{"compound": "Cu2AgSn", "space_group": "P-6m2", "method": "vdW-DF-cx", "cell volume V (Z = 1) [Å³]": 70.10}
{"compound": "Fe4O5", "space_group": "C2", "method": "r2SCAN+U", "conventional cell volume [Å³]": 209.3, "number of formula units Z": 2}
{"compound": "beta-Fe2PO5", "method": "MACE-MPA-0 (machine-learned potential)", "unit-cell volume (32 atoms) [Å³]": 373.2}
{"compound": "Li3CeSb2", "space_group": "P-3m1", "method": "PBEsol", "unit cell volume [Å³]": 129.1, "number of formula units Z": 1}
{"compound": "Ti2N2Se", "space_group": "Cmc21", "method": "PBEsol", "unit cell volume [Å³]": 363.8, "number of formula units Z": 4, "volume per atom [Å³]": 18.19}
{"compound": "BaRu2Sb2", "space_group": "I4/mmm", "method": "PET-OMat-S (machine-learned potential)", "unit cell volume (Z = 2) [Å³]": 251.5}
{"compound": "Cu2STe", "space_group": "R3m", "method": "PBEsol", "unit-cell volume (hexagonal axes, 36 atoms) [Å³]": 721.6}
{"compound": "Ni2GeSi", "space_group": "Pmm2", "method": "PBEsol", "cell volume [Å³]": 144.8, "number of formula units Z": 3}